DFT results

With r²SCAN with HSE06 band edges, we obtain for a Mg monovacancy in Mg3ZnO4 in Pm-3m (defect formation energy minimized over growth conditions) (remark: further charges may be stable) a ΔH_f (E_F = E_VBM + E_g/2) of 0.59 eV. With r²SCAN with HSE06 band edges, we obtain for Mg on Cu's site in LiCuO in I4/mmm (in the growth that favours it most) a ΔH_f (E_F = E_VBM + E_g/2) of 2.82 eV. With r²SCAN with HSE06 band edges, we obtain for a substitutional Tb impurity at the Ba site in Ba5Si2N6 in P2_12_12_1 (Wyckoff position 4a at (0.17, 0.74, 0.23), chemical potentials set by the host's decomposition phases) (remark: further charges may be stable) a ΔH_f (E_F = E_VBM + E_g/2) of 0.58 eV. Calculations on a substitutional N impurity at the Se site in Sb4(P2Se6)3 in P2_1/c (site 4e, (x, y, z) = (0.13, 0.15, 0.06), μ limit with the lowest defect E_form) with r²SCAN+rVV10 with HSE06 band edges (remark: further charges may be stable) yield a ΔH_f (E_F = E_VBM + E_g/2) of 1.81 eV. With r²SCAN with HSE06 band edges, we obtain for a Si monovacancy in Mg2Si2AsP3 in C2 (defect formation energy minimized over growth conditions) (remark: further charges may be stable) a ΔH_f (E_F = E_VBM + E_g/2) of 2.63 eV. With r²SCAN with HSE06 band edges, we obtain for As on P's site in BeSnAsP in I212121 (in the growth that favours it most) a ΔH_f (E_F = E_VBM + E_g/2) of 0.01 eV. Calculations on Tb on Hg's site in HgRh2Se4 in Fd-3m (in the growth that favours it most) with r²SCAN with HSE06 band edges (remark: further charges may be stable) yield a ΔH_f (E_F = E_VBM + E_g/2) of 1.38 eV. With r²SCAN with HSE06 band edges, we obtain for an As-on-Se antisite in ZnAlAsSe in R3m (defect formation energy minimized over growth conditions) a ΔH_f (E_F = E_VBM + E_g/2) of 0.00 eV. Calculations on a Ca monovacancy in Ca3InP3 in Pnma (4c site at fractional coordinates (0.27, 0.25, 0.29), growth optimized for forming this defect) with r²SCAN with HSE06 band edges (remark: further charges may be stable) yield a ΔH_f (E_F = E_VBM + E_g/2) of 1.52 eV. Calculations on Te on Se's site in CuGaTeSe in Cc (in the growth that favours it most) with r²SCAN+rVV10 with HSE06 band edges yield a ΔH_f (E_F = E_VBM + E_g/2) of 0.04 eV. With r²SCAN with HSE06 band edges, we obtain for a Cu-on-Ga antisite in delafossite copper gallium oxide in R-3m (defect formation energy minimized over growth conditions) (remark: further charges may be stable) a ΔH_f (E_F = E_VBM + E_g/2) of 0.35 eV. With r²SCAN+rVV10 with HSE06 band edges, we obtain for a substitutional Co impurity at the Ga site in AgCd2GaSe4 in I-42m (defect formation energy minimized over growth conditions) a ΔH_f (E_F = E_VBM + E_g/2) of 0.77 eV. Calculations on Tb on Sr's site in Sr3BiN in Pm-3m (in the growth that favours it most) with r²SCAN+rVV10 with HSE06 band edges yield a ΔH_f (E_F = E_VBM + E_g/2) of 0.71 eV. Calculations on a substitutional C impurity at the As site in CaAl2Si2-type BaCd2As2 (defect formation energy minimized over growth conditions) with r²SCAN+rVV10 with HSE06 band edges yield a ΔH_f (E_F = E_VBM + E_g/2) of 3.35 eV. With r²SCAN+rVV10 with HSE06 band edges, we obtain for a Mg monovacancy in SrMg2Sb2 in P-3m1 (defect formation energy minimized over growth conditions) a ΔH_f (E_F = E_VBM + E_g/2) of 1.10 eV. With r²SCAN+rVV10 with HSE06 band edges, we obtain for a substitutional Sn impurity at the Sb site in aluminum antimonide (AlSb) (defect formation energy minimized over growth conditions) (remark: further charges may be stable) a ΔH_f (E_F = E_VBM + E_g/2) of 0.44 eV. With r²SCAN+rVV10 with HSE06 band edges, we obtain for Se vacancy in BaLaAuTeSe2 in Cmcm (in the growth that favours it most) (remark: further charges may be stable) a ΔH_f (E_F = E_VBM + E_g/2) of 1.83 eV. Calculations on Nb on Sn's site in CdSnSbP in Cc (in the growth that favours it most) with r²SCAN+rVV10 with HSE06 band edges yield a ΔH_f (E_F = E_VBM + E_g/2) of 2.64 eV. With r²SCAN+rVV10 with HSE06 band edges, we obtain for a Cu monovacancy in CuIn3P2Te2 in P-4m2 (defect formation energy minimized over growth conditions) a ΔH_f (E_F = E_VBM + E_g/2) of 0.29 eV. With r²SCAN+rVV10 with HSE06 band edges, we obtain for a Se monovacancy in HgCd3Se4 in Pmn2_1 (2a (0, 0.83, 0.13), allowed μ_i giving the lowest defect ΔH_f) (remark: further charges may be stable) a ΔH_f (E_F = E_VBM + E_g/2) of 1.55 eV. With r²SCAN with HSE06 band edges, we obtain for a Ta interstitial in baddeleyite-type hafnium oxide (defect formation energy minimized over growth conditions) a ΔH_f (E_F = E_VBM + E_g/2) of 3.31 eV. With r²SCAN with HSE06 band edges, we obtain for a substitutional P impurity at the Si site in BaSrMgSi2O7 in P2_1 (2a (0.44, 0.47, 0.6), allowed μ_i giving the lowest defect ΔH_f) a ΔH_f (E_F = E_VBM + E_g/2) of -0.07 eV. With r²SCAN+rVV10 with HSE06 band edges, we obtain for interstitial H in BaAg2GeSe4 in I222 (in the growth that favours it most) a ΔH_f (E_F = E_VBM + E_g/2) of 1.40 eV. Calculations on a native S interstitial in rock-salt strontium sulfide in Fm-3m (defect formation energy minimized over growth conditions) with r²SCAN+rVV10 with HSE06 band edges yield a ΔH_f (E_F = E_VBM + E_g/2) of 1.64 eV.